[DFT-r2SCAN] ZrTi4N2 (zirconium titanium nitride) (R-3m): partial DOS of Zr 4d states at EF per eV and Zr atom = 1.42, partial DOS of Ti 3d states at EF per eV and Ti atom = 1.09, partial DOS of N 2p states at EF per eV and N atom = 0.086
[r2SCAN+U+rVV10] K3AgCu2Br8 (P-3m1): partial DOS of Ag 4d states at EF per eV and Ag atom = 0.44, partial DOS of Cu 3d states at EF per eV and Cu atom = 0.51, partial DOS of Br 4p states at EF per eV and Br atom = 0.33
[DFT-r2SCAN] La-In-Ga compound La5In4Ga (P4/mmm): partial DOS of La 5d states at EF per eV and La atom = 0.56, partial DOS of La 4f states at EF per eV and La atom = 0.057, partial DOS of In 5s states at EF per eV and In atom = 0.033, partial DOS of In 5p states at EF per eV and In atom = 0.21, partial DOS of Ga 4s states at EF per eV and Ga atom = 0.034, partial DOS of Ga 4p states at EF per eV and Ga atom = 0.21
[DFT-r2SCAN] Mg-Ga-Al compound MgGaAl2 (P4/mmm): partial DOS of Ga 4s states at EF per eV and Ga atom = 0.077, partial DOS of Ga 4p states at EF per eV and Ga atom = 0.27, partial DOS of Al 3p states at EF per eV and Al atom = 0.25